DFT results

According to HSE06 + SOC, mobile electrons in monoclinic HgCu2SiTe2S2 (C2) has a highest power factor over relaxation time (with a coefficient of at least 100 microvolt per K, 300 K) of 1.6 ×10¹⁰ W/(m K² s) and a highest power factor over relaxation time (with a coefficient of at least 100 microvolt per K, 600 K) of 15 ×10¹⁰ W/(m K² s).